{"compound": "K2NaI3", "space_group": "Immm", "method": "r²SCAN+rVV10", "K 3p electron count per atom (filled states)": 6.0, "DOS-weighted average of E − E_VBM over occupied K 3p states [eV]": -12.34, "I 5p electron count per atom (filled states)": 5.7, "DOS-weighted average of E − E_VBM over occupied I 5p states [eV]": -0.74}
{"compound": "SrLa(BO3)2", "space_group": "C2/c", "method": "r2SCAN", "O 2p electron count per atom (filled states)": 4.9, "DOS-weighted average of E − EF over occupied O 2p states [eV]": -2.50}
{"compound": "ZnNiCrO(PO4)2", "space_group": "Pnma", "method": "r²SCAN+U", "Zn 3d electron count per atom (filled states)": 10, "DOS-weighted average of E − E_VBM over occupied Zn 3d states [eV]": -5.53, "Ni 3d electron count per atom (filled states)": 8.2, "DOS-weighted average of E − E_VBM over occupied Ni 3d states [eV]": -2.65, "Cr 3d electron count per atom (filled states)": 4.0, "DOS-weighted average of E − E_VBM over occupied Cr 3d states [eV]": -3.26}
{"compound": "Ta2NbRu3", "space_group": "Pmma", "method": "r2SCAN", "Ta 5d electron count per atom (filled states)": 3.8, "DOS-weighted average of E − EF over occupied Ta 5d states [eV]": -3.05, "Nb 4d electron count per atom (filled states)": 4.0, "DOS-weighted average of E − EF over occupied Nb 4d states [eV]": -3.60, "Ru 4d electron count per atom (filled states)": 7.3, "DOS-weighted average of E − EF over occupied Ru 4d states [eV]": -3.25}
{"compound": "Sc4Hf2Sn3N3", "space_group": "C2/c", "method": "r2SCAN", "Sc 3d electron count per atom (filled states)": 1.8, "DOS-weighted average of E − EF over occupied Sc 3d states [eV]": -2.70, "Hf 5d electron count per atom (filled states)": 2.8, "DOS-weighted average of E − EF over occupied Hf 5d states [eV]": -3.21, "Sn 5s electron count per atom (filled states)": 1.4, "DOS-weighted average of E − EF over occupied Sn 5s states [eV]": -7.76}
{"compound": "NiAuBi", "space_group": "F-43m", "method": "r2SCAN", "Ni 3d electron count per atom (filled states)": 9.0, "DOS-weighted average of E − EF over occupied Ni 3d states [eV]": -1.47, "Au 5d electron count per atom (filled states)": 9.7, "DOS-weighted average of E − EF over occupied Au 5d states [eV]": -4.54, "Bi 6s electron count per atom (filled states)": 1.9, "DOS-weighted average of E − EF over occupied Bi 6s states [eV]": -11.19}
{"compound": "BaPtSbO6", "space_group": "P312", "method": "r2SCAN", "Ba 5p electron count per atom (filled states)": 5.9, "DOS-weighted average of E − EF over occupied Ba 5p states [eV]": -10.83, "Pt 5d electron count per atom (filled states)": 7.3, "DOS-weighted average of E − EF over occupied Pt 5d states [eV]": -4.39, "Sb 5s electron count per atom (filled states)": 0.7, "DOS-weighted average of E − EF over occupied Sb 5s states [eV]": -8.02}
{"compound": "CuMnPtO6", "space_group": "C2/c", "method": "r²SCAN+U", "O 2p electron count per atom (filled states)": 4.8, "DOS-weighted average of E − EF over occupied O 2p states [eV]": -3.55}
{"compound": "La2MnZn3Ge4", "space_group": "P-4m2", "method": "r2SCAN", "La 5d electron count per atom (filled states)": 2.3, "DOS-weighted average of E − EF over occupied La 5d states [eV]": -3.22, "La 4f electron count per atom (filled states)": 0.2, "DOS-weighted average of E − EF over occupied La 4f states [eV]": -1.96, "Mn 3d electron count per atom (filled states)": 5.6, "DOS-weighted average of E − EF over occupied Mn 3d states [eV]": -3.38}
{"compound": "Sr3Cr2NbO9", "space_group": "P-3m1", "method": "r²SCAN+U", "Cr 3d electron count per atom (filled states)": 4.0, "DOS-weighted average of E − E_VBM over occupied Cr 3d states [eV]": -2.96, "Nb 4d electron count per atom (filled states)": 2.6, "DOS-weighted average of E − E_VBM over occupied Nb 4d states [eV]": -4.75, "O 2p electron count per atom (filled states)": 5.1, "DOS-weighted average of E − E_VBM over occupied O 2p states [eV]": -3.16}
{"compound": "Ca4CmO(BO3)3", "space_group": "Cm", "method": "r2SCAN", "O 2p electron count per atom (filled states)": 5.1, "DOS-weighted average of E − E_VBM over occupied O 2p states [eV]": -3.12}
{"compound": "Cs2U3OsO12", "space_group": "R-3m", "method": "r2SCAN", "Os 5d electron count per atom (filled states)": 5.1, "DOS-weighted average of E − EF over occupied Os 5d states [eV]": -5.07, "O 2p electron count per atom (filled states)": 4.6, "DOS-weighted average of E − EF over occupied O 2p states [eV]": -3.93}
{"compound": "K3Gd(BO3)2", "space_group": "Pnnm", "method": "r2SCAN", "K 3p electron count per atom (filled states)": 6.0, "DOS-weighted average of E − E_VBM over occupied K 3p states [eV]": -12.45, "Gd 5d electron count per atom (filled states)": 1.3, "DOS-weighted average of E − E_VBM over occupied Gd 5d states [eV]": -3.21, "Gd 4f electron count per atom (filled states)": 7.1, "DOS-weighted average of E − E_VBM over occupied Gd 4f states [eV]": -2.55}
{"compound": "Sr3Rh2Zn4", "space_group": "C2/m", "method": "r2SCAN", "Rh 4d electron count per atom (filled states)": 9.0, "DOS-weighted average of E − EF over occupied Rh 4d states [eV]": -1.80, "Zn 3d electron count per atom (filled states)": 10, "DOS-weighted average of E − EF over occupied Zn 3d states [eV]": -7.42}
{"compound": "BaSbTe2F", "space_group": "P4/nmm", "method": "r²SCAN+rVV10", "Te 5s electron count per atom (filled states)": 1.8, "DOS-weighted average of E − E_VBM over occupied Te 5s states [eV]": -10.57, "Te 5p electron count per atom (filled states)": 4.6, "DOS-weighted average of E − E_VBM over occupied Te 5p states [eV]": -1.87, "F 2p electron count per atom (filled states)": 5.7, "DOS-weighted average of E − E_VBM over occupied F 2p states [eV]": -5.22}
{"compound": "Hf3TaC2As2", "space_group": "P3m1", "method": "r2SCAN", "Hf 5d electron count per atom (filled states)": 3.0, "Ta 5d electron count per atom (filled states)": 3.8, "C 2p electron count per atom (filled states)": 3.4, "DOS-weighted average of E − EF over occupied C 2p states [eV]": -3.72, "As 4s electron count per atom (filled states)": 1.5, "DOS-weighted average of E − EF over occupied As 4s states [eV]": -11.34}
{"compound": "CsAuF3", "space_group": "C2/m", "method": "r2SCAN", "Cs 5p electron count per atom (filled states)": 6.0, "DOS-weighted average of E − E_VBM over occupied Cs 5p states [eV]": -6.87, "Au 5d electron count per atom (filled states)": 9.1, "DOS-weighted average of E − E_VBM over occupied Au 5d states [eV]": -2.51, "F 2p electron count per atom (filled states)": 5.6, "DOS-weighted average of E − E_VBM over occupied F 2p states [eV]": -3.99}
{"compound": "C14H11NO2", "space_group": "P-1", "method": "r²SCAN+rVV10", "N 2p electron count per atom (filled states)": 3.5, "DOS-weighted average of E − E_VBM over occupied N 2p states [eV]": -3.55}
{"compound": "Na2Ba2BiSb", "space_group": "P-6m2", "method": "r²SCAN+rVV10", "Ba 5p electron count per atom (filled states)": 6.0, "DOS-weighted average of E − E_VBM over occupied Ba 5p states [eV]": -14.08, "Bi 6s electron count per atom (filled states)": 1.8, "DOS-weighted average of E − E_VBM over occupied Bi 6s states [eV]": -9.97, "Bi 6p electron count per atom (filled states)": 4.9, "DOS-weighted average of E − E_VBM over occupied Bi 6p states [eV]": -1.40}
{"compound": "SrBi2Mo4O16", "space_group": "C2/c", "method": "r2SCAN", "Bi 6s electron count per atom (filled states)": 1.8, "DOS-weighted average of E − E_VBM over occupied Bi 6s states [eV]": -7.82, "Bi 6p electron count per atom (filled states)": 1.1, "DOS-weighted average of E − E_VBM over occupied Bi 6p states [eV]": -4.14, "Mo 4d electron count per atom (filled states)": 3.4, "DOS-weighted average of E − E_VBM over occupied Mo 4d states [eV]": -4.06}
{"compound": "AuSnTe4", "space_group": "P2/m", "method": "r²SCAN+rVV10", "Au 5d electron count per atom (filled states)": 9.6, "DOS-weighted average of E − EF over occupied Au 5d states [eV]": -4.89, "Sn 5s electron count per atom (filled states)": 1.6, "DOS-weighted average of E − EF over occupied Sn 5s states [eV]": -7.05, "Sn 5p electron count per atom (filled states)": 2.2, "Te 5s electron count per atom (filled states)": 1.9}
{"compound": "Ba3Bi2O7", "space_group": "I4/mmm", "method": "r2SCAN", "Ba 5p electron count per atom (filled states)": 5.9, "DOS-weighted average of E − EF over occupied Ba 5p states [eV]": -12.84, "Bi 6s electron count per atom (filled states)": 1.4, "DOS-weighted average of E − EF over occupied Bi 6s states [eV]": -9.10, "Bi 6p electron count per atom (filled states)": 1.2, "DOS-weighted average of E − EF over occupied Bi 6p states [eV]": -5.25}
{"compound": "Ti4Cr9", "space_group": "R-3m", "method": "r2SCAN", "Ti 3d electron count per atom (filled states)": 2.8, "DOS-weighted average of E − EF over occupied Ti 3d states [eV]": -1.50, "Cr 3d electron count per atom (filled states)": 5.2, "DOS-weighted average of E − EF over occupied Cr 3d states [eV]": -1.75}
{"compound": "CaPtP", "space_group": "P213", "method": "r2SCAN", "Pt 5d electron count per atom (filled states)": 9.0, "DOS-weighted average of E − EF over occupied Pt 5d states [eV]": -4.08, "P 3p electron count per atom (filled states)": 4.1, "DOS-weighted average of E − EF over occupied P 3p states [eV]": -4.28}
{"compound": "MoRh2Pd", "space_group": "Pmmn", "method": "r2SCAN", "Mo 4d electron count per atom (filled states)": 5.0, "DOS-weighted average of E − EF over occupied Mo 4d states [eV]": -3.12, "Rh 4d electron count per atom (filled states)": 8.2, "DOS-weighted average of E − EF over occupied Rh 4d states [eV]": -3.06, "Pd 4d electron count per atom (filled states)": 9.1, "DOS-weighted average of E − EF over occupied Pd 4d states [eV]": -3.83}
{"compound": "Li2PmTbTe4", "space_group": "P2/m", "method": "r²SCAN+rVV10", "Pm 5d electron count per atom (filled states)": 1.9, "Tb 5d electron count per atom (filled states)": 1.9, "Te 5s electron count per atom (filled states)": 1.7, "DOS-weighted average of E − E_VBM over occupied Te 5s states [eV]": -10.41, "Te 5p electron count per atom (filled states)": 4.8, "DOS-weighted average of E − E_VBM over occupied Te 5p states [eV]": -2.00}
{"compound": "SrSnSiO5", "space_group": "C2/c", "method": "r2SCAN", "Sn 5s electron count per atom (filled states)": 0.6, "DOS-weighted average of E − E_VBM over occupied Sn 5s states [eV]": -6.77, "Sn 5p electron count per atom (filled states)": 0.9, "DOS-weighted average of E − E_VBM over occupied Sn 5p states [eV]": -4.09, "Si 3p electron count per atom (filled states)": 0.9, "DOS-weighted average of E − E_VBM over occupied Si 3p states [eV]": -3.77}
{"compound": "LaYbSn", "space_group": "I4/mmm", "method": "r2SCAN", "Yb 4f electron count per atom (filled states)": 13.8, "DOS-weighted average of E − EF over occupied Yb 4f states [eV]": -0.34, "Sn 5s electron count per atom (filled states)": 1.3, "DOS-weighted average of E − EF over occupied Sn 5s states [eV]": -7.09, "Sn 5p electron count per atom (filled states)": 3.0, "DOS-weighted average of E − EF over occupied Sn 5p states [eV]": -1.67}
{"compound": "Eu2Tc2O7", "space_group": "Fd-3m", "method": "r2SCAN", "O 2p electron count per atom (filled states)": 4.9, "DOS-weighted average of E − EF over occupied O 2p states [eV]": -4.11}
{"compound": "(N2H5)2(C6O4Cl2)", "space_group": "P21/c", "method": "r²SCAN+rVV10", "N 2p electron count per atom (filled states)": 3.8, "DOS-weighted average of E − E_VBM over occupied N 2p states [eV]": -6.96, "Cl 3p electron count per atom (filled states)": 5.1, "DOS-weighted average of E − E_VBM over occupied Cl 3p states [eV]": -3.86}
{"compound": "Ti4Al2CO", "space_group": "P-3m1", "method": "r2SCAN", "O 2p electron count per atom (filled states)": 4.9, "DOS-weighted average of E − EF over occupied O 2p states [eV]": -7.65}
{"compound": "BaAuS6", "space_group": "P-1", "method": "r²SCAN+rVV10", "Ba 5p electron count per atom (filled states)": 6.0, "DOS-weighted average of E − E_VBM over occupied Ba 5p states [eV]": -12.97, "Au 5d electron count per atom (filled states)": 9.3, "DOS-weighted average of E − E_VBM over occupied Au 5d states [eV]": -5.24, "S 3p electron count per atom (filled states)": 4.4, "DOS-weighted average of E − E_VBM over occupied S 3p states [eV]": -3.85}